With r²SCAN+rVV10, we obtain for C4H8ClN3O [P2_1/c, #14] a magnitude of the Cl quadrupole coupling constant of 5.47 MHz and a highest nuclear quadrupole resonance frequency of chlorine of 3.13 MHz.

With r2SCAN, we obtain for Sc2MnPd5 [Pbam] a magnitude of the Mn quadrupole coupling constant of 23.2 MHz and a highest nuclear quadrupole resonance frequency of manganese of 6.69 MHz.

With r2SCAN, we obtain for Co2NiTe4 [C2/m, #12] a magnitude of the Co quadrupole coupling constant of 11.8 MHz and a highest nuclear quadrupole resonance frequency of cobalt of 2.52 MHz.

With r²SCAN+rVV10, we obtain for F3OSb [P4_2/mnm, #136] a magnitude of the O quadrupole coupling constant of 11.2 MHz and a highest nuclear quadrupole resonance frequency of oxygen of 3.37 MHz.

Calculations on B2CaLaPd2Pt6 [P6/mmm, #191] with r2SCAN yield a magnitude of the La quadrupole coupling constant of 71.7 MHz, a highest nuclear quadrupole resonance frequency of lanthanum of 15.4 MHz, a principal component of the electric field gradient at the palladium site of -5.25 ×10²¹ V/m², an EFG asymmetry parameter η at the Pd site of 0.00, a magnitude of the Pd quadrupole coupling constant of 83.9 MHz and a highest nuclear quadrupole resonance frequency of palladium of 25.2 MHz.

Calculations on Ca2CuNRh [P4/mmm, #123] with r2SCAN yield a magnitude of the N quadrupole coupling constant of 1.50 MHz and a highest nuclear quadrupole resonance frequency of nitrogen of 1.12 MHz.

With r²SCAN+U+rVV10, we obtain for Br4KMnRb [P2_1/m, #11] a magnitude of the K quadrupole coupling constant of 1.25 MHz, a highest nuclear quadrupole resonance frequency of potassium of 0.692 MHz, a principal component of the electric field gradient at the manganese site of 1.13 ×10²¹ V/m², an EFG asymmetry parameter η at the Mn site of 0.30, a magnitude of the Mn quadrupole coupling constant of 9.02 MHz and a highest nuclear quadrupole resonance frequency of manganese of 2.66 MHz.

With r²SCAN+rVV10, we obtain for AlGaSe3 [Cc, #9] a magnitude of the Al quadrupole coupling constant of 6.61 MHz and a highest nuclear quadrupole resonance frequency of aluminum of 1.96 MHz.

Calculations on Ga2MgZn2 [I4/mmm, #139] with r2SCAN yield a magnitude of the Zn quadrupole coupling constant of 3.49 MHz, a highest nuclear quadrupole resonance frequency of zinc of 1.05 MHz, a principal component of the electric field gradient at the gallium site of -5.36 ×10²¹ V/m², an EFG asymmetry parameter η at the Ga site of 0.00, a magnitude of the Ga quadrupole coupling constant of 22.2 MHz and a highest nuclear quadrupole resonance frequency of gallium of 11.1 MHz.

Calculations on GdInBr6 [C2] with r²SCAN+rVV10 yield a magnitude of the In quadrupole coupling constant of 16.1 MHz and a highest nuclear quadrupole resonance frequency of indium of 2.65 MHz.

With r2SCAN, we obtain for ordered AgIn0.5Ga1.5 [R-3m, #166] a magnitude of the Ga quadrupole coupling constant of 19.1 MHz and a highest nuclear quadrupole resonance frequency of gallium of 9.64 MHz.

With r2SCAN, we obtain for CaZrS3 (calcium zirconium sulfide) [Pnma, #62] a magnitude of the Zr quadrupole coupling constant of 17.2 MHz and a highest nuclear quadrupole resonance frequency of zirconium of 5.05 MHz.

Calculations on K2Ni2Se4U [P-1, #2] with r2SCAN yield a magnitude of the Ni quadrupole coupling constant of 21.0 MHz and a highest nuclear quadrupole resonance frequency of nickel of 11.1 MHz.